| crystal | space group | case | functional | result |
|---|---|---|---|---|
| ordered Mg₀.₅Zn₀.₅Te | Cm | p-type carriers | r2SCAN + spin-orbit coupling | largest ratio of power factor to scattering time at 300 K 6.0 ×10¹⁰ W/(m K² s); largest ratio of power factor to scattering time at 600 K 17 ×10¹⁰ W/(m K² s); largest ratio of power factor to scattering time at 900 K 29 ×10¹⁰ W/(m K² s) |
| ordered ZnTe₀.₅Se₀.₅ | I4̄2d | Hᵢ | HSE06 | (+/-) defect level above the top of the valence band 1.28 eV; (+/-) defect level below the bottom of the conduction band 1.00 eV |
| Ta-Nb-Sn compound Ta₃Nb₄Sn | P4/mmm | - | r²SCAN | PDOS(EF) of tantalum 5d orbitals per eV per atom of Ta 0.80; PDOS(EF) of niobium 4d orbitals per eV per atom of Nb 0.92; PDOS(EF) of tin 5s orbitals per eV per atom of Sn 0.074; PDOS(EF) of tin 5p orbitals per eV per atom of Sn 0.26 |
| Y₃SrTe₃I₂ | P3m1 | - | r2SCAN+rVV10 | G-modulus 13 GPa; Young's modulus 34 GPa |
| RbAgZrF6 | P312 | - | HSE06+BSE | ground-state direct-exciton binding energy 3.126 eV |
| Y2Rh2CuSi3 | Amm2 | - | r²SCAN | phonon energy ħω below which 50% of the resistivity ρ(77 K) arises 16 meV |
| La3AgGeTe7 | P63 | at 600 K | r2SCAN+rVV10 | wavenumber below which vibrational modes carry 50% of the heat current 24 cm^-1; wavenumber below which vibrational modes carry 90% of the heat current 64 cm^-1 |
| Au₂In₂Sb (gold indium antimonide) | P3̄m1 | - | HSE06 | atomic volume 24 Å³ per atom |
| ScNb4S8 | P63/mmc | - | r²SCAN | absorptive part of the interband relative permittivity at 0.5 eV 3.3; absorptive part of the interband relative permittivity at 0.75 eV 1.8; absorptive part of the interband relative permittivity at 1 eV 1.9; absorptive part of the interband relative permittivity at 1.25 eV 0.61; absorptive part of the interband relative permittivity at 1.5 eV 3.1; absorptive part of the interband relative permittivity at 2 eV 9.9 |
| Y₂S₃ (yttrium sulfide) | C2/m | - | r2SCAN+rVV10 | stiffness matrix element C44 36.5 GPa; stiffness matrix element C55 37.2 GPa; stiffness matrix element C66 35.3 GPa; stiffness matrix element C15 -6.3 GPa; stiffness matrix element C25 7.5 GPa; stiffness matrix element C35 0.9 GPa |
| ordered Sn₀.₂₅Si₀.₇₅ | R3̄m | under biaxial strain of +3% in the (0001) plane | r²SCAN | lowest zone-center optical phonon frequency (negative if imaginary) 52.81 cm^-1 |
| Sr₂TmNbO₆ (strontium thulium niobium oxide) | Imm2 | - | r²SCAN | heat of formation -3.4 eV/atom |
| ZnNiMnO(PO4)2 | Pnma | - | r2SCAN+U shifted to the HSE06 gap | a-axis refractive index at 589 nm 1.94; index of refraction for b-polarized light (589 nm) 1.92; refractive index along the c axis at 589 nm 1.92 |
| Hf₄NbTe₂ (hafnium niobium telluride) | I4/mmm | - | r2SCAN+rVV10 | heat of formation -0.5 eV/atom |
| C₅N₆ | P3₂21 | - | r2SCAN+rVV10 | net magnetization 0.0 μB/atom |
| Mn₃OF₅ | P2/m | - | r2SCAN+U | atomic volume 12 Å³ per atom |
| MFM-300(V) (C₁₆H₈O₁₀V₂) | - | - | r2SCAN+rVV10 | maximum spin moment within an atomic sphere 1.47 μB; average spin splitting in the highest 1 eV of occupied states 0.009 eV; avg. spin splitting (CBM to CBM + 1 eV) 0.008 eV; energy change from the most favourable altermagnetic order to the most favourable competing order 0.0 meV per magnetic atom |
| In0.75Ga0.25Se | R3m | random alloy | r2SCAN+rVV10 | E_mix 9.4 meV atom⁻¹; ΔH_mix/[x(1 − x)] 0.101 eV per shared site; density ρ 5.37 g cm⁻³; deviation from Vegard's law, (V − V_Vegard)/V_Vegard 0.3 % |
| CaNiAgGe2 | I-4m2 | - | r²SCAN | 400–700 nm absorption cross section per volume of a sphere in water in the small-particle limit 19 μm²/μm³; 700–1350 nm absorption cross section per volume of a sphere in water in the small-particle limit 9.8 μm²/μm³ |
| LiBiTi₂O₆ (lithium bismuth titanium oxide) | R3 | - | HSE06 | theoretical band gap Eg 4.0 eV |
| K₂InTiI₆ (potassium indium titanium iodide) | P1 | - | r2SCAN+U+rVV10 | Ti spin moment magnitude (with SOC) 0.99 μB |
| Ca₃Sn₂PbTe₆ (calcium tin lead telluride) | C2/m | - | PBEsol | longitudinal wave speed cL in a polycrystal 3.629 km/s; polycrystalline transverse sound velocity 2.056 km/s; Debye temperature derived from elastic moduli 215.1 K |
| Rb₃NbSe₄ (rubidium niobium selenide) | I4̄3m | - | LDA | theoretical Eg^dir 1.699 eV |
| Au6AlBi | P4/mmm | - | r²SCAN | bare Drude plasma energy 5.23 eV; lowest principal unscreened plasma frequency 4.95 eV; lowest-energy plasmon 9.64 eV; −ε1/ε2 at 633 nm 0.99; solar absorptance of an opaque sample 27 %; VLT (10 nm film) 24 % |